Computed values

Calculations on monoclinic SrMoF7 (P21, #4) with r²SCAN+U yield a m*_DOS (electrons) of 16 m_e, a CB effective density of states at room temperature of 1.6e+21 per cm³, an energy separation to the next conduction band of the same spin of 0.00 eV, a ΔE from CBM to opposite-spin CBM of 0.65 eV, an effective mass (holes) of 34 m_e and a m*_DOS,h of 18 m_e.
Calculations on tetragonal Na7O2I2Cl (I4/mmm, #139) with r²SCAN yield a m*_DOS (electrons) of 0.34 m_e, a CB effective density of states at room temperature of 5.1e+18 per cm³, an energy offset of the second conduction band from the first of 1.30 eV, an effective mass (holes) of 8.2 m_e, a m*_DOS,h of 10 m_e and a Nv at room temperature of 8.2e+20 per cm³.
With r²SCAN+U, we obtain for orthorhombic BaDy2CoO5 (Immm, #71) a m*_DOS (electrons) of 0.77 m_e, a CB effective density of states at room temperature of 1.7e+19 per cm³, an energy separation to the next conduction band of the same spin of 0.61 eV, an effective mass (holes) of 4.9 m_e, a m*_DOS,h of 7.9 m_e and a Nv at room temperature of 5.5e+20 per cm³.
With r²SCAN+rVV10, we obtain for monoclinic MgAl2Cl8 (C2/c, #15) a m*_DOS (electrons) of 0.46 m_e, a CB effective density of states at room temperature of 7.9e+18 per cm³, an energy offset of the second conduction band from the first of 1.05 eV, an effective mass (holes) of 8.0 m_e, a m*_DOS,h of 13 m_e and a Nv at room temperature of 1.1e+21 per cm³.
With r²SCAN+rVV10, we obtain for BiSeAt (P3m1) a m*_DOS (electrons) of 0.55 m_e, a CB effective density of states at room temperature of 1e+19 per cm³, an energy offset of the second conduction band from the first of 0.78 eV, an effective mass (holes) of 0.73 m_e, a m*_DOS,h of 3.8 m_e and a Nv at room temperature of 1.8e+20 per cm³.
Calculations on triclinic MgCoP2O7 (P-1, #2) with r²SCAN+U yield a m*_DOS (electrons) of 32 m_e, a CB effective density of states at room temperature of 4.6e+21 per cm³, an energy separation to the next conduction band of the same spin of 0.00 eV, an effective mass (holes) of 29 m_e, a m*_DOS,h of 14 m_e and a Nv at room temperature of 1.4e+21 per cm³.
Calculations on Li3Pb2NpS6 (C2/m) with r²SCAN yield a m*_DOS (electrons) of 14 m_e, a CB effective density of states at room temperature of 1.3e+21 per cm³, an energy separation to the next conduction band of the same spin of 0.00 eV, an effective mass (holes) of 1.6 m_e, a m*_DOS,h of 1.7 m_e and a Nv at room temperature of 5.6e+19 per cm³.
With r²SCAN+U+rVV10, we obtain for tetragonal Cs2VCl5F (I4mm, #107) a m*_DOS (electrons) of 9.5 m_e, a CB effective density of states at room temperature of 7.3e+20 per cm³, an energy separation to the next conduction band of the same spin of 0.00 eV, an effective mass (holes) of 13 m_e, a m*_DOS,h of 7.6 m_e and a Nv at room temperature of 5.2e+20 per cm³.
Calculations on monoclinic Ba6RhAs2Cl3 (C2/m, #12) with r²SCAN+rVV10 yield a m*_DOS (electrons) of 5.7 m_e, a CB effective density of states at room temperature of 3.4e+20 per cm³, an energy offset of the second conduction band from the first of 0.08 eV, an effective mass (holes) of 7.8 m_e, a m*_DOS,h of 16 m_e and a Nv at room temperature of 1.6e+21 per cm³.
With r²SCAN, we obtain for triclinic Ag2CuAsO4 (P1, #1) a m*_DOS (electrons) of 1.4 m_e, a CB effective density of states at room temperature of 4.2e+19 per cm³, an energy offset of the second conduction band from the first of 3.58 eV, an effective mass (holes) of 3.5 m_e, a m*_DOS,h of 5.6 m_e and a Nv at room temperature of 3.3e+20 per cm³.
Calculations on orthorhombic FrHTe (Amm2, #38) with r²SCAN+rVV10 yield a m*_DOS (electrons) of 2.7 m_e, a CB effective density of states at room temperature of 1.1e+20 per cm³, an energy offset of the second conduction band from the first of 2.15 eV, an effective mass (holes) of 1.2 m_e, a m*_DOS,h of 2.0 m_e and a Nv at room temperature of 7e+19 per cm³.
With r²SCAN+rVV10, we obtain for monoclinic Cs3Al2As3 (P21/m, #11) a m*_DOS (electrons) of 0.51 m_e, a CB effective density of states at room temperature of 9.1e+18 per cm³, an energy offset of the second conduction band from the first of 0.19 eV, an effective mass (holes) of 1.4 m_e, a m*_DOS,h of 2.6 m_e and a Nv at room temperature of 1e+20 per cm³.
Calculations on trigonal SrMg2BiSb (P3m1, #156) with r²SCAN+rVV10 yield a m*_DOS (electrons) of 1.2 m_e, a CB effective density of states at room temperature of 3.2e+19 per cm³, an energy offset of the second conduction band from the first of 1.01 eV, an effective mass (holes) of 0.48 m_e, a m*_DOS,h of 0.93 m_e and a Nv at room temperature of 2.2e+19 per cm³.
With r²SCAN+U, we obtain for hexagonal AgCuCr2O4 (P-6m2, #187) a m*_DOS (electrons) of 6.0 m_e, a CB effective density of states at room temperature of 3.7e+20 per cm³, an energy separation to the next conduction band of the same spin of 0.00 eV, an effective mass (holes) of 3.4 m_e, a m*_DOS,h of 18 m_e and a Nv at room temperature of 1.9e+21 per cm³.
Calculations on NaYbSiO4 (Pnma) with r²SCAN yield a m*_DOS (electrons) of 19 m_e, a CB effective density of states at room temperature of 2e+21 per cm³, an energy separation to the next conduction band of the same spin of 0.00 eV, a ΔE from CBM to opposite-spin CBM of 3.73 eV, an effective mass (holes) of 3.7 m_e and a m*_DOS,h of 2.5 m_e.
With r²SCAN, we obtain for KScCr2O8 (P-3m1) a m*_DOS (electrons) of 3.5 m_e, a CB effective density of states at room temperature of 1.6e+20 per cm³, an energy offset of the second conduction band from the first of 0.00 eV, an effective mass (holes) of 2.8 m_e, a m*_DOS,h of 4.7 m_e and a Nv at room temperature of 2.6e+20 per cm³.
With r²SCAN+rVV10, we obtain for Rb3CeSb2Te6 (C2/m) a m*_DOS (electrons) of 3.1 m_e, a CB effective density of states at room temperature of 1.4e+20 per cm³, an energy separation to the next conduction band of the same spin of 0.00 eV, a ΔE from CBM to opposite-spin CBM of 0.07 eV, a m*_DOS,h of 19 m_e and a Nv at room temperature of 2.1e+21 per cm³.
With r²SCAN+rVV10, we obtain for monoclinic YZnInTe3 (P21/m, #11) a m*_DOS (electrons) of 0.48 m_e, a CB effective density of states at room temperature of 8.3e+18 per cm³, an energy offset of the second conduction band from the first of 0.33 eV, an effective mass (holes) of 0.41 m_e, a m*_DOS,h of 0.85 m_e and a Nv at room temperature of 2e+19 per cm³.
With r²SCAN, we obtain for monoclinic AgTeO4 (C2/c, #15) a m*_DOS (electrons) of 2.2 m_e, a CB effective density of states at room temperature of 8.3e+19 per cm³, an energy separation to the next conduction band of the same spin of 0.21 eV, an effective mass (holes) of 3.2 m_e, a m*_DOS,h of 8.7 m_e and a Nv at room temperature of 6.4e+20 per cm³.
With r²SCAN+U, we obtain for monoclinic Na2UO3 (C2/m, #12) a m*_DOS (electrons) of 5.0 m_e, a CB effective density of states at room temperature of 2.8e+20 per cm³, an energy separation to the next conduction band of the same spin of 0.38 eV, a ΔE from CBM to opposite-spin CBM of 0.66 eV, an effective mass (holes) of 28 m_e and a m*_DOS,h of 14 m_e.
With r²SCAN+rVV10, we obtain for monoclinic Ca4Te3I2 (C2/m, #12) a m*_DOS (electrons) of 0.65 m_e, a CB effective density of states at room temperature of 1.3e+19 per cm³, an energy offset of the second conduction band from the first of 0.84 eV, an effective mass (holes) of 1.1 m_e, a m*_DOS,h of 1.8 m_e and a Nv at room temperature of 5.9e+19 per cm³.
With r²SCAN+rVV10, we obtain for rhombohedral Rb4TlLa3S8 (R-3m, #166) a m*_DOS (electrons) of 0.30 m_e, a CB effective density of states at room temperature of 4.1e+18 per cm³, an energy offset of the second conduction band from the first of 2.26 eV, an effective mass (holes) of 2.0 m_e, a m*_DOS,h of 5.8 m_e and a Nv at room temperature of 3.5e+20 per cm³.
Calculations on monoclinic GeSi2O6 (C2/c, #15) with r²SCAN yield a m*_DOS (electrons) of 0.56 m_e, a CB effective density of states at room temperature of 1e+19 per cm³, an energy offset of the second conduction band from the first of 1.95 eV, an effective mass (holes) of 3.4 m_e, a m*_DOS,h of 3.2 m_e and a Nv at room temperature of 1.4e+20 per cm³.
With r²SCAN, we obtain for triclinic LiAlSi2O6·H2O (P1, #1) a m*_DOS (electrons) of 0.52 m_e, a CB effective density of states at room temperature of 9.5e+18 per cm³, an energy offset of the second conduction band from the first of 2.34 eV, an effective mass (holes) of 4.6 m_e, a m*_DOS,h of 5.3 m_e and a Nv at room temperature of 3.1e+20 per cm³.
Calculations on cubic EuSc2O4 (Fd-3m, #227) with r²SCAN yield a m*_DOS (electrons) of 1.3 m_e, a CB effective density of states at room temperature of 3.7e+19 per cm³, an energy separation to the next conduction band of the same spin of 0.00 eV, an effective mass (holes) of 32 m_e, a m*_DOS,h of 42 m_e and a Nv at room temperature of 6.9e+21 per cm³.
With r²SCAN, we obtain for trigonal SnTaNbO6 (P-31c, #163) a m*_DOS (electrons) of 2.5 m_e, a CB effective density of states at room temperature of 9.7e+19 per cm³, an energy offset of the second conduction band from the first of 0.11 eV, an effective mass (holes) of 0.63 m_e, a m*_DOS,h of 0.62 m_e and a Nv at room temperature of 1.2e+19 per cm³.
Calculations on dolomite-type SrMg(CO3)2 with r²SCAN yield a m*_DOS (electrons) of 1.6 m_e, a CB effective density of states at room temperature of 5e+19 per cm³, an energy offset of the second conduction band from the first of 0.13 eV, an effective mass (holes) of 6.7 m_e, a m*_DOS,h of 14 m_e and a Nv at room temperature of 1.3e+21 per cm³.
Calculations on monoclinic Na3CePu2Se6 (C2/m, #12) with r²SCAN+rVV10 yield a m*_DOS (electrons) of 14 m_e, a CB effective density of states at room temperature of 1.3e+21 per cm³, an energy separation to the next conduction band of the same spin of 0.00 eV, a m*_DOS,h of 19 m_e, a Nv at room temperature of 2.1e+21 per cm³ and a spacing between the uppermost valence band and the next one of like spin of 0.52 eV.
With r²SCAN+rVV10, we obtain for monoclinic K2Na3GaBr6 (C2/m, #12) a m*_DOS (electrons) of 2.5 m_e, a CB effective density of states at room temperature of 1e+20 per cm³, an energy offset of the second conduction band from the first of 0.31 eV, an effective mass (holes) of 1.6 m_e, a m*_DOS,h of 2.4 m_e and a Nv at room temperature of 9.4e+19 per cm³.
Calculations on triclinic CuFeICl3 (P1, #1) with r²SCAN+U+rVV10 yield a m*_DOS (electrons) of 11 m_e, a CB effective density of states at room temperature of 9.1e+20 per cm³, an energy separation to the next conduction band of the same spin of 0.07 eV, an effective mass (holes) of 6.7 m_e, a m*_DOS,h of 8.7 m_e and a Nv at room temperature of 6.4e+20 per cm³.
With r²SCAN+U, we obtain for triclinic Co3Mn3Nb2O16 (P1, #1) a m*_DOS (electrons) of 5.2 m_e, a CB effective density of states at room temperature of 3e+20 per cm³, an energy separation to the next conduction band of the same spin of 0.03 eV, a ΔE from CBM to opposite-spin CBM of 0.08 eV, an effective mass (holes) of 6.6 m_e and a m*_DOS,h of 4.9 m_e.
With r²SCAN, we obtain for Ca2NdBiO6 (R3) a m*_DOS (electrons) of 0.77 m_e, a CB effective density of states at room temperature of 1.7e+19 per cm³, an energy offset of the second conduction band from the first of 3.15 eV, an effective mass (holes) of 7.0 m_e, a m*_DOS,h of 18 m_e and a Nv at room temperature of 1.9e+21 per cm³.